First-principles data

formula; symmetry; case; method; ε(0/-) − Ev [eV]; Ec − ε(0/-) [eV]
InAlAs2; R3m; Mg on Al's site; HSE; 0.04; 1.34